Calculated properties

Formula, Space group, System, Functional, Remark, Result
WOF6, "Cm, no. 8", (010) slab, r2SCAN+U+rVV10, -, surface ionization energy 9.10 eV
La2MnPt4Si3, P-4m2, -, r2SCAN meta-GGA, -, "electrons per atom (filled shells, Pt 5d) 8.9; band centre from the Fermi level (filled shells, Pt 5d) -4.12 eV; electrons per atom (filled shells, Si 3p) 2.9; band centre from the Fermi level (filled shells, Si 3p) -3.82 eV"
SrIrF6, "R-3, no. 148", -, r2SCAN meta-GGA, -, formation energy -2.65 eV per atom
CaHfPt2, "P4/mmm, no. 123", -, r2SCAN meta-GGA, -, bulk modulus 107 GPa
NaCrSi2O6 pyroxene, -, -, BLYP, in its own antiferromagnetic order, magnetic moment 0.00 μB per atom
HfTiS4, Pmn21, -, DFT-LDA, -, formation energy -1.53 eV per atom
SrCr2SnO6, "R3, no. 146", -, r2SCAN+U, -, rms displacement along one axis at 0 K (Sr) 0.039 Å; rms displacement along one axis at 0 K (Cr) 0.035 Å; rms displacement along one axis at 0 K (Sn) 0.030 Å; rms displacement along one axis at 0 K (O) 0.053 Å
Mg4Ir7As6, "Im-3m, no. 229", "(111) slab, top layer Ir, then 3 As", r2SCAN meta-GGA, -, work function 4.44 eV